According to rigid-ion Morse (force field), Ba3SrO4 (space group Pm-3m) has a cell volume V of 159.6 Å³, a number of atoms in the cell of 8 and a volume per atom of 19.95 Å³.
At the r²SCAN+rVV10 level, monoclinic ordered Ga0.25Al0.75N (space group #8) shows a cell volume V (16 atoms) of 169.8 Å³.
At the SevenNet-0 (machine-learned potential) level, tetragonal HfZrCAs (space group #123) shows a cell volume of 65.57 Å³ and a number of atoms in the cell of 4.
At the r²SCAN+D4 level, tetragonal HSF (space group #81) shows a unit cell volume of 158.6 Å³, a number of formula units Z of 4 and a volume per atom of 13.22 Å³.
According to rev-vdW-DF2, cubic AgCu2Sb (space group #216) has a unit cell volume (Z = 4) of 279.2 Å³.
At the DFT (PBEsol) level, triclinic Ge3Se4O2 (space group #1) shows a unit cell volume of 202.6 Å³ and a number of atoms in the cell of 9.
At the DFT (r2SCAN) level, trigonal PdPtAu (space group #164) shows a conventional cell volume (Z = 2) of 95.22 Å³.
At the DFT (r2SCAN) level, hexagonal Rh6AgGe4 (space group #187) shows a conventional cell volume of 165.3 Å³ and a number of atoms in the cell of 11.
At the hybrid DFT (HSE06) level, cubic SnS2 (space group #227) shows a cell volume of 1133 Å³ and a number of atoms in the cell of 48.
At the DFT (r2SCAN) level, rhombohedral PaH2 (space group #166) shows a unit cell volume (hexagonal axes, Z = 3) of 111.8 Å³.
According to hybrid DFT (HSE06), NaPbH (space group P21/m) has a cell volume of 138.1 Å³ and a number of formula units Z of 2.
According to optB88-vdW, orthorhombic ordered Ge0.375Si0.625 (space group #35) has a volume of the unit cell of 346.3 Å³ and a number of atoms in the cell of 16.
At the DFT (LDA) level, Ga2PSb (space group P4/mmm) shows a unit cell volume (4 atoms) of 78.90 Å³.
According to DFT (r2SCAN), IrAlSi (space group F-43m) has a unit cell volume of 189.8 Å³, a number of atoms in the cell of 12 and a volume per atom of 15.82 Å³.
At the DFT (PBE) level, tetragonal ScAu2 (space group #139) shows a unit cell volume of 112.7 Å³, a number of atoms in the cell of 6 and a volume per atom of 18.79 Å³.
According to BEEF-vdW, tetragonal ordered CdGe0.5Si0.5P2 (space group #82) has a unit cell volume (16 atoms) of 361.9 Å³.
According to DFT (r2SCAN), orthorhombic Ca7MgC16 (space group #69) has a unit-cell volume of 1605 Å³ and a number of formula units Z of 4.
According to optB88-vdW, orthorhombic Au6Cu2Zn (space group #69) has a volume of the unit cell (Z = 4) of 586.0 Å³.
According to PW91, RhNi2Ag (space group P3m1) has a cell volume V of 54.52 Å³ and a number of formula units Z of 1.
At the MACE-MPA-0 (machine-learned potential) level, α-quartz SiO2 (space group P3221) shows a volume of the unit cell of 120.3 Å³ and a number of formula units Z of 3.
According to PET-OMat-S (machine-learned potential), tetragonal ZrNbMo2Cr4C4 (space group #107) has a cell volume V (Z = 2) of 279.0 Å³.
According to DFT (PBEsol), trigonal PtCuInSn (space group #156) has a unit-cell volume of 76.76 Å³ and a number of formula units Z of 1.
At the hybrid DFT (HSE06) level, rhombohedral EuNi4Sb2 (space group #166) (remark: doubtful) shows a conventional cell volume (hexagonal axes, 21 atoms) of 376.9 Å³.
At the DFT (PBEsol) level, Sc4CNS2 (space group P2/m) shows a volume of the conventional unit cell of 114.4 Å³ and a number of formula units Z of 1.